DFT results

Within r2SCAN, Sc8InAl2 (space group Immm, orthorhombic) is found to have a scandium 3d occupation number per atom of 1.8, a centroid of the occupied Sc 3d PDOS (EF = 0) of -1.07 eV, an indium 5s occupation number per atom of 1.2, a centroid of the occupied In 5s PDOS (EF = 0) of -5.98 eV, an indium 5p occupation number per atom of 3.0 and a centroid of the occupied In 5p PDOS (EF = 0) of -1.93 eV.

Within r²SCAN+rVV10, C18H10Ca2CuO14 (space group P-1, triclinic) is found to have a copper 3d occupation number per atom of 9.3, a VBM-referenced center of mass of the occupied Cu 3d partial DOS of -1.95 eV, a hydrogen 1s occupation number per atom of 0.6, a VBM-referenced center of mass of the occupied H 1s partial DOS of -6.08 eV, a carbon 2p occupation number per atom of 2.5 and a VBM-referenced center of mass of the occupied C 2p partial DOS of -5.06 eV.

Sr3NbN3 (space group P6_3/m, hexagonal) was studied in r2SCAN, where its niobium 4d occupation number per atom equals 3.5, its VBM-referenced center of mass of the occupied Nb 4d partial DOS equals -2.33 eV, its nitrogen 2p occupation number per atom equals 4.5 and its VBM-referenced center of mass of the occupied N 2p partial DOS equals -2.27 eV.

Within r²SCAN+rVV10, K2Cu2HgBr6 (space group C2/m) is found to have a bromine 4p occupation number per atom of 5.6 and a VBM-referenced center of mass of the occupied Br 4p partial DOS of -3.04 eV.

SrPd3Zn2 (space group P6/mmm, hexagonal) was studied in r2SCAN, where its palladium 4d occupation number per atom equals 9.6, its centroid of the occupied Pd 4d PDOS (EF = 0) equals -2.92 eV, its zinc 3d occupation number per atom equals 10 and its centroid of the occupied Zn 3d PDOS (EF = 0) equals -7.33 eV.

YbRu3B2 (space group P6/mmm, hexagonal) was studied in r2SCAN, where its boron 2p occupation number per atom equals 2.3 and its centroid of the occupied B 2p PDOS (EF = 0) equals -3.87 eV.

Within r2SCAN, Y6C3OS2 (space group C2/m, monoclinic) is found to have an yttrium 4d occupation number per atom of 1.7, a centroid of the occupied Y 4d PDOS (EF = 0) of -2.40 eV, a carbon 2p occupation number per atom of 3.4, a centroid of the occupied C 2p PDOS (EF = 0) of -1.04 eV, an oxygen 2p occupation number per atom of 5.0 and a centroid of the occupied O 2p PDOS (EF = 0) of -3.69 eV.

Within r2SCAN, La4Sn2C (space group I4/mmm, tetragonal) is found to have a lanthanum 5d occupation number per atom of 1.9, a lanthanum 4f occupation number per atom of 0.2, a centroid of the occupied La 4f PDOS (EF = 0) of -1.26 eV, a tin 5s occupation number per atom of 1.4, a centroid of the occupied Sn 5s PDOS (EF = 0) of -6.72 eV and a tin 5p occupation number per atom of 3.2.

Y2CuGa3 (space group Fmmm) was studied in r2SCAN, where its gallium 4p occupation number per atom equals 2.4 and its centroid of the occupied Ga 4p PDOS (EF = 0) equals -2.58 eV.

Hf4TaC5 (space group R-3m, rhombohedral) was studied in r2SCAN, where its hafnium 5d occupation number per atom equals 2.8, its tantalum 5d occupation number per atom equals 3.6, its carbon 2p occupation number per atom equals 3.4 and its centroid of the occupied C 2p PDOS (EF = 0) equals -3.46 eV.

Within r2SCAN, Zr6TiZn5 (space group Cmmm, orthorhombic) is found to have a zirconium 4d occupation number per atom of 3.5, a centroid of the occupied Zr 4d PDOS (EF = 0) of -1.54 eV, a titanium 3d occupation number per atom of 2.9, a centroid of the occupied Ti 3d PDOS (EF = 0) of -1.11 eV, a zinc 3d occupation number per atom of 9.9 and a centroid of the occupied Zn 3d PDOS (EF = 0) of -7.11 eV.

Li2Ba2BiP (space group P-6m2, hexagonal) was studied in r²SCAN+rVV10, where its barium 5p occupation number per atom equals 6.0, its VBM-referenced center of mass of the occupied Ba 5p partial DOS equals -13.52 eV, its bismuth 6s occupation number per atom equals 1.8, its VBM-referenced center of mass of the occupied Bi 6s partial DOS equals -9.80 eV, its bismuth 6p occupation number per atom equals 4.9 and its VBM-referenced center of mass of the occupied Bi 6p partial DOS equals -1.26 eV.

Within r2SCAN, V2MoCo9 (space group R3m) is found to have a vanadium 3d occupation number per atom of 3.9, a centroid of the occupied V 3d PDOS (EF = 0) of -2.59 eV, a molybdenum 4d occupation number per atom of 5.4, a centroid of the occupied Mo 4d PDOS (EF = 0) of -3.65 eV, a cobalt 3d occupation number per atom of 7.9 and a centroid of the occupied Co 3d PDOS (EF = 0) of -2.22 eV.

RhSbBr6 (space group C2, monoclinic) was studied in r²SCAN+rVV10, where its rhodium 4d occupation number per atom equals 7.8, its VBM-referenced center of mass of the occupied Rh 4d partial DOS equals -2.64 eV, its antimony 5s occupation number per atom equals 2.0, its VBM-referenced center of mass of the occupied Sb 5s partial DOS equals -8.08 eV, its antimony 5p occupation number per atom equals 2.1 and its bromine 4p occupation number per atom equals 5.2.

Within r2SCAN, Ta5Ni4As4 (space group I4/m) is found to have an arsenic 4p occupation number per atom of 3.7 and a centroid of the occupied As 4p PDOS (EF = 0) of -5.77 eV.

Nb5Rh6Sn (space group Cmmm, orthorhombic) was studied in r2SCAN, where its tin 5p occupation number per atom equals 2.7 and its centroid of the occupied Sn 5p PDOS (EF = 0) equals -4.13 eV.

Within r²SCAN+U, KSrFeCmO6 (space group F-43m, cubic) is found to have a potassium 3p occupation number per atom of 6.0, a centroid of the occupied K 3p PDOS (EF = 0) of -11.31 eV, an iron 3d occupation number per atom of 5.6, a centroid of the occupied Fe 3d PDOS (EF = 0) of -5.77 eV, a number of electrons in occupied 6d states per curium atom of 1.6 and a Cm 6d band centre vs. EF (occupied states) of -3.11 eV.

Within r²SCAN+U+rVV10, Na5CrBr8 (space group Cmmm, orthorhombic) is found to have a chromium 3d occupation number per atom of 4.5, a VBM-referenced center of mass of the occupied Cr 3d partial DOS of -1.88 eV, a bromine 4p occupation number per atom of 5.6 and a VBM-referenced center of mass of the occupied Br 4p partial DOS of -1.16 eV.

MnCuAuZn (space group F-43m) was studied in r2SCAN, where its manganese 3d occupation number per atom equals 5.6, its centroid of the occupied Mn 3d PDOS (EF = 0) equals -3.28 eV, its copper 3d occupation number per atom equals 9.8, its centroid of the occupied Cu 3d PDOS (EF = 0) equals -2.92 eV, its gold 5d occupation number per atom equals 9.7 and its centroid of the occupied Au 5d PDOS (EF = 0) equals -5.30 eV.

Within r2SCAN, W3MoFe8 (space group P3m1, trigonal) is found to have a tungsten 5d occupation number per atom of 5.1, a centroid of the occupied W 5d PDOS (EF = 0) of -2.64 eV, a molybdenum 4d occupation number per atom of 5.4, a centroid of the occupied Mo 4d PDOS (EF = 0) of -2.48 eV, an iron 3d occupation number per atom of 6.7 and a centroid of the occupied Fe 3d PDOS (EF = 0) of -2.83 eV.

Hf6C4As (space group Cmcm, orthorhombic) was studied in r2SCAN, where its hafnium 5d occupation number per atom equals 2.9, its carbon 2p occupation number per atom equals 3.4, its centroid of the occupied C 2p PDOS (EF = 0) equals -3.50 eV, its arsenic 4s occupation number per atom equals 1.5, its centroid of the occupied As 4s PDOS (EF = 0) equals -12.29 eV and its arsenic 4p occupation number per atom equals 3.8.

La8Au2Zn (space group C2/m, monoclinic) was studied in r2SCAN, where its zinc 3d occupation number per atom equals 9.9 and its centroid of the occupied Zn 3d PDOS (EF = 0) equals -7.17 eV.

C2H8N2O7V2Zn2 (space group P2_1, monoclinic) was studied in r²SCAN+U+rVV10, where its nitrogen 2p occupation number per atom equals 4.1, its VBM-referenced center of mass of the occupied N 2p partial DOS equals -4.71 eV, its hydrogen 1s occupation number per atom equals 0.6, its VBM-referenced center of mass of the occupied H 1s partial DOS equals -5.05 eV, its zinc 3d occupation number per atom equals 9.9 and its VBM-referenced center of mass of the occupied Zn 3d partial DOS equals -4.14 eV.

Within r2SCAN, Co2RhSe6 (space group C2/m, monoclinic) is found to have a cobalt 3d occupation number per atom of 7.8, a centroid of the occupied Co 3d PDOS (EF = 0) of -2.13 eV, a rhodium 4d occupation number per atom of 8.0, a centroid of the occupied Rh 4d PDOS (EF = 0) of -3.46 eV, a selenium 4p occupation number per atom of 4.3 and a centroid of the occupied Se 4p PDOS (EF = 0) of -4.22 eV.